With r²SCAN, we obtain for monoclinic KCN in No. 9 a cell volume of 270.4 Å³ and a number of formula units Z of 4.

With r²SCAN, we obtain for monoclinic BaSrCa4P4 in No. 12 a volume of the unit cell of 597.9 Å³ and a number of formula units Z of 2.